| Formula | Space group | Method | Result |
|---|---|---|---|
| TiMnAs2 | P-3m1, no. 164 | r2SCAN + spin-orbit coupling | m_L(Ti) with spins along the c direction -0.010 Bohr magnetons; m_L(As) with spins along the c direction 0.002 Bohr magnetons; Ti orbital moment for magnetization along the a axis -0.005 Bohr magnetons; As orbital moment for magnetization along the a axis 0.002 Bohr magnetons |
| Hf2FeAl3 | P6_3/mmc, no. 194 | r2SCAN + spin-orbit coupling | m_L(Fe) with spins along the c direction 0.084 Bohr magnetons; m_orb(Fe) for M ∥ [120] 0.076 Bohr magnetons |
| CrGeNbO6 | P4_2nm, no. 102 | r2SCAN + spin-orbit coupling | m_L(Cr) with spins along the c direction -0.026 Bohr magnetons; Cr orbital moment for magnetization along the a axis -0.026 Bohr magnetons |
| NbMoNi14 | P4/mmm, no. 123 | r2SCAN + spin-orbit coupling | m_L(Nb) with spins along the c direction -0.003 Bohr magnetons; m_L(Mo) with spins along the c direction -0.003 Bohr magnetons; Nb orbital moment for magnetization along the a axis -0.001 Bohr magnetons; Mo orbital moment for magnetization along the a axis -0.002 Bohr magnetons |